| compound | case | theory | lattice thermal conductivity within one 100 nm grain (a) [W/(m K)] | lattice thermal conductivity within one 100 nm grain (b) [W/(m K)] | lattice thermal conductivity within one 100 nm grain (c) [W/(m K)] |
|---|---|---|---|---|---|
| Rh2O3(II)-type Fe₂O₃ | calculated at 300 K | r²SCAN+U | 5.8 | 6.1 | 5.9 |